Computed values

With hybrid DFT (HSE06), we obtain for monoclinic In3AlGaPAs4 (space group C2, No. 5) (-3% (100) biaxial strain) a lattice constant b of 28.64 Å and a lattice constant c of 5.688 Å.